Calculated properties

* Co4Nb3TaP4 (Pm, #6): SOGGA11 volume of the unit cell 157.6 Å³, number of formula units Z 1, volume per atom 13.13 Å³
* BiInOF5 (C2/m, #12): DFT-PBEsol volume of the conventional unit cell (32 atoms) 468.1 Å³, volume per atom 14.63 Å³
* rubidium hexafluoroplatinate(IV) (P-3m1, #164): r2SCAN+rVV10 unit cell volume (9 atoms) 140.8 Å³
* rutile GeO2 (P42/mnm): DFT-PBE cell volume V 58.62 Å³, number of formula units Z 2, volume per atom 9.770 Å³
* Li4SbTaO6 (C2, #5): MACE-MPA-0 (machine-learned potential) unit-cell volume 262.5 Å³, number of formula units Z 2
* Ag3PdCl8 (R-3m): r2SCAN+rVV10 unit cell volume (hexagonal axes, Z = 3) 862.9 Å³
* SnHf2GeO8 (Immm, #71): DFT-r2SCAN unit-cell volume 278.0 Å³, number of formula units Z 2
* NbTaO5 (Cmmm, #65): DFT-r2SCAN unit-cell volume 526.7 Å³, number of atoms in the cell 28